When IrWO5 in Amm2, No. 38 is calculated with MACE-MPA-0 (machine-learned potential), the conventional cell volume is 191.5 Å³ and the number of formula units Z is 2.
When ordered In0.5Ga0.5As in P4/nmm, No. 129 is calculated with PET-OMAD-S (machine-learned potential), the unit cell volume (8 atoms) is 168.9 Å³.
We ran DFT (PBEsol) on LiCuIn2Se4 in I-42m, No. 121 and found that its cell volume (16 atoms) is 397.6 Å³.
When MgHg3Te4 in P3m1 is calculated with PET-OMat-S (machine-learned potential), the cell volume V is 290.7 Å³ and the number of formula units Z is 1.